Pd$_2$NiAl in No. 139 / r²SCAN / 450 nm reflectance: 56 % / 550 nm reflectance: 57 % / 633 nm reflectance: 60 % / 650 nm reflectance: 60 %